Simulation summary

Crystal & Space group & System & Functional & Result & measured \\
\hline
RuSb2Te & P21/c & element: Sb & r2SCAN, harmonic, at constant volume & harmonic vibrational heat capacity at 298 K calculated with r2SCAN 94.8 J/(mol K) & - \\
LuPt & Pm-3m & - & r2SCAN, harmonic & r2SCAN first phonon gap ω_top/ω_bottom (no gap = 1) 1; zero-point energy E_ZP from r2SCAN phonons 15.3 meV per atom; phonon entropy at 298 K calculated with r2SCAN 100.6 J/(mol K) & - \\
InN & - & - & PET-OMAD-S (machine-learned potential) & absolute entropy at 298.15 K 46.72 J/(mol K) & standard entropy 43.5 J/(mol K) (hexagonal, 298 K) \\
KSbO3 & R-3 & - & PBEsol, harmonic & ω_upper/ω_lower for the first phonon band gap (PBEsol, 1 if none) 1.25; ZPE (PBEsol) 61.9 meV per atom; harmonic lattice entropy at 298 K from PBEsol phonons 109.0 J/(mol K) & - \\